Formula, Space group, Method, Remark, Result
WRuPtNi, I-4m2, HSE, -, cell volume (8 atoms) 108.7 Å³; volume per atom 13.59 Å³
CrMnPGe, P3m1, GGA-PBEsol, not the ground state, cell volume 49.35 Å³; number of atoms in the cell 4
Sc10Bi3Sb3, P-62m, r²SCAN, -, cell volume (16 atoms) 377.3 Å³
garnet-type Co3Al2Si3O12, -, r²SCAN+U, -, cell volume (160 atoms) 1504 Å³; volume per atom 9.400 Å³
BaMg5P4, P-3m1, MACE-MPA-0 (machine-learned potential), -, cell volume (10 atoms) 222.8 Å³; volume per atom 22.28 Å³
VCu2Zn, P4/mmm, SCAN, -, cell volume 48.70 Å³; number of formula units Z 1
K6Bi2SC4O16, Fd-3, MACE-MPA-0 (machine-learned potential), -, cell volume 3871 Å³; number of formula units Z 8
AgBiS, Pnma, GGA-PBEsol, -, cell volume 325.5 Å³; number of atoms in the cell 12
CdAs2, I4122, HSEsol, -, cell volume 293.3 Å³; number of atoms in the cell 12; volume per atom 24.44 Å³
Ti2GeSi3, C2, GGA-PBE, -, cell volume (12 atoms) 176.2 Å³
Cs2NaNF6, Fm-3m, rev-vdW-DF2, -, cell volume (40 atoms) 634.4 Å³; volume per atom 15.86 Å³
Sr4Sb2N, I4/mmm, PET-OMat-S (machine-learned potential), -, cell volume 445.1 Å³; number of atoms in the cell 14
Mg2HfSnO6, R3, GGA-PBEsol, -, "cell volume (hexagonal axes, 30 atoms) 336.9 Å³"
Li2PdCl4, C2/m, r²SCAN+rVV10, -, cell volume 273.1 Å³; number of atoms in the cell 14
RbKAuP, P21/m, r²SCAN, -, cell volume 237.3 Å³; number of atoms in the cell 8
In4C, P-3m1, r²SCAN, -, cell volume (40 atoms) 998.8 Å³; volume per atom 24.97 Å³
Al5P3BiSb, R3m, r²SCAN+rVV10, -, cell volume (hexagonal axes) 722.7 Å³; number of formula units Z 3
SiAs4Te7, P-3m1, r²SCAN+rVV10, -, cell volume 328.6 Å³; number of atoms in the cell 12; volume per atom 27.38 Å³
ZnCdSn2As3Sb, P1, r²SCAN, -, cell volume 226.7 Å³; number of formula units Z 1
Ba3Fe2O7, Ccce, r²SCAN+U, -, cell volume (48 atoms) 677.3 Å³; volume per atom 14.11 Å³
β′-TiCu4, -, GGA-PBE, -, cell volume 127.6 Å³; number of atoms in the cell 10
TbZrNi2Sb2, P-4m2, r²SCAN, -, cell volume 120.2 Å³; number of atoms in the cell 6
Cu3MnTe4, P-43m, r²SCAN+rVV10, -, cell volume 190.4 Å³; number of atoms in the cell 8; volume per atom 23.80 Å³
MnNi2, Cm, GGA-PBEsol, -, cell volume (Z = 4) 129.6 Å³
BaSc2S4, Pnma, r²SCAN, -, cell volume 639.8 Å³; number of formula units Z 4
Al3Ga5Te2Se3S3, P3m1, PET-OMat-S+D3(BJ) (machine-learned potential), -, cell volume (16 atoms) 392.0 Å³; volume per atom 24.50 Å³
Mg9InGa2, P4/mmm, r²SCAN, -, cell volume (12 atoms) 248.1 Å³
CaIn2O4, P21/m, MACE-MPA-0 (machine-learned potential), -, cell volume 207.0 Å³; number of formula units Z 2
Na2ThSnS4, P2/m, HISS+SOC, -, cell volume (8 atoms) 196.5 Å³
Li4CrNbTe2O12, P1, r²SCAN, -, cell volume (20 atoms) 200.8 Å³; volume per atom 10.04 Å³
GeNbSe, P4/nmm, r²SCAN, -, cell volume (6 atoms) 119.3 Å³
Ti4RuPd, P4/mmm, BEEF-vdW, -, cell volume 94.59 Å³; number of formula units Z 1